1. ordered Sn₀.₂₅Si₀.₇₅ (space group P-6m2): r²SCAN density 3.588 g/cm³, mean distance to the nearest neighbour 2.422 Å, lattice constant a 4.027 Å, lattice constant c 13.38 Å, mean distance from the Sn site to its 4 nearest neighbours 2.549 Å
2. amorphous Nb67Hf23Pb10 oxide: r2SCAN+rVV10 (remark: a learned potential made the glass) density 5.654 g/cm³, Young's modulus 70.936 GPa, mean coordination of the cations 5.769, mean bond length 2.051 Å, formation energy -2.950 eV/atom
3. LiLuMg₁₈Se₁₆S₄ (space group P3m1): r²SCAN density 4.13 g/cm³, energy above competing phases 34 meV/atom, cohesive energy 3.75 eV/atom
4. β-MgCl₂ (space group P-3m1): r2SCAN+rVV10 density 2.40 g/cm³, energy above competing phases -1444 meV/atom, cohesive energy 3.69 eV/atom [experimental value: MgCl2 (R-3m): cohesive energy = 3.5514 eV per atom (single crystal, 0 K); MgCl2 (hexagonal, R-3m): density = 2.325 g/cm³ (observed)]
5. SrZnSb (space group C2/m): HSE density 5.091 g/cm³, mean distance to the nearest neighbour 2.888 Å, lattice constant a 11.10 Å, lattice constant b 4.695 Å, lattice constant c 6.968 Å, β of the conventional cell 99.19 °
6. Ce₄Pd₃Sb₈ (space group P-4m2): r²SCAN density 7.87 g/cm³, energy above competing phases 4 meV/atom, cohesive energy 4.18 eV/atom, states at Fermi level 0.60 per eV per atom
7. DyCuSb₂ (space group P4/nmm): r²SCAN density 8.60 g/cm³
8. Y3Th (space group P63/mmc): r²SCAN density 6.19 g/cm³, energy above competing phases 75 meV/atom, cohesive energy 4.50 eV/atom, states at Fermi level 1.35 per eV per atom